DFT results

crystal; symmetry; theory; result
intermetallic Nb₅TaSn₂; P4̄m2, tetragonal; PET-OMAD-S (machine-learned potential); "unit cell volume 145.4 Å³; number of formula units Z 1"
Sc₅SbSe₄; R3̄m, rhombohedral; r²SCAN+rVV10; "unit cell volume (hexagonal axes) 643.2 Å³; number of formula units Z 3"
Ta2Cr3Ru; R-3m; MACE-MPA-0 (machine-learned potential); unit cell volume (hexagonal axes, Z = 3) 256.1 Å³
titanium aluminum silicide Ti₃AlSi₂; P6₃/mmc, hexagonal; PBE; "unit cell volume 208.0 Å³; number of formula units Z 2"
Ga₃Al₃TeSe₂S₃; P31m, trigonal; r²SCAN+D3(BJ); "unit cell volume 291.1 Å³; number of atoms in the cell 12"
scandium platinum antimonide ScPt₅Sb; P4/mmm, tetragonal; HSE06; cell volume V (7 atoms) 120.1 Å³
intermetallic TiMnIrSn; F4̄3m, cubic; HSE12; "cell volume 235.8 Å³; number of atoms in the cell 16"
C15 CsBi₂; -; r2SCAN; unit-cell volume (24 atoms) 938.2 Å³
silver lead sulfide Ag₂Pb₂S₃; C2/m, monoclinic; r2SCAN; "cell volume 348.9 Å³; number of atoms in the cell 14"
aluminum indium nitride AlInN₂; R3̄m, rhombohedral; PET-OMat-S (machine-learned potential); "conventional cell volume (hexagonal axes) 128.4 Å³; number of atoms in the cell 12"
chalcopyrite AgInSe2; I-42d; r²SCAN+D3; "conventional cell volume (16 atoms) 441.8 Å³; volume per atom 27.61 Å³"
La2YPd9; P4/mmm; r2SCAN; unit cell volume (Z = 1) 217.0 Å³
Ba₂Sr₃CaMg₂Si₄O₁₆; P3m1, trigonal; r2SCAN; "cell volume 362.0 Å³; number of formula units Z 1; volume per atom 12.93 Å³"
yttrium gallium aluminum oxide Y₃GaAl₄O₁₂; R3, rhombohedral; SevenNet-l3i5 (machine-learned potential); "unit cell volume (hexagonal axes) 619.8 Å³; number of atoms in the cell 60; volume per atom 10.33 Å³"
Ga3Pt2; P-3m1; PET-MAD-S 1.6 (machine-learned potential); "unit cell volume 81.95 Å³; number of formula units Z 1"
intermetallic VPt₄; I4/m, tetragonal; SevenNet-l3i5 (machine-learned potential); "volume of the conventional unit cell (Z = 2) 151.4 Å³; volume per atom 15.14 Å³"
Tl₄TaS₄Br; I4̄, tetragonal; rev-vdW-DF2; "volume of the conventional unit cell 640.6 Å³; number of formula units Z 2"
SrGa4S7; C2/c; HSE06; "conventional cell volume (48 atoms) 1189 Å³; volume per atom 24.76 Å³"
CsCl-type InTe; -; r²SCAN+rVV10; "cell volume V (Z = 1) 56.14 Å³; volume per atom 28.07 Å³"
VAu3; Pm-3m; PBEsol; "unit cell volume 66.29 Å³; number of atoms in the cell 4"
LiGdMg10Se12; P3m1; r2SCAN; unit cell volume (Z = 1) 504.5 Å³
LiMn₁₁Ge₁₁O₃₂(SO₄); P1, triclinic; HSE06; "cell volume V 733.8 Å³; number of formula units Z 1"
CsTa3O6(SeO3)2; P-3m1; r²SCANh; "unit cell volume 282.8 Å³; number of atoms in the cell 18"
Co2Pt2Ni4SiGe3; I4mm; r2SCAN; "conventional cell volume 301.6 Å³; number of formula units Z 2"
CaPdO3; C2/m; PBEsol; "conventional cell volume 248.7 Å³; number of formula units Z 4"
KNa₂BO₃; Pmmn, orthorhombic; PBE; unit-cell volume (Z = 2) 194.6 Å³
Ba₃Rh(CN)₃; P6₃/m, hexagonal; r2SCAN; volume of the unit cell (20 atoms) 433.0 Å³
α-AlO(OH); -; B3LYP; "unit-cell volume 120.8 Å³; number of formula units Z 4"
sodium lithium niobium sulfide NaLi₂NbS₄; I4̄2m, tetragonal; r2SCAN; cell volume V (Z = 2) 373.8 Å³
GaS; P-62c; rev-vdW-DF2; "cell volume V 1269 Å³; number of atoms in the cell 56"
intermetallic Zn₃Ga₅; R3̄m, rhombohedral; r2SCAN; volume of the conventional unit cell (hexagonal axes, Z = 3) 401.3 Å³
Zn₄GeSiO₈; P3m1, trigonal; PBE; "cell volume 158.4 Å³; number of atoms in the cell 14; volume per atom 11.31 Å³"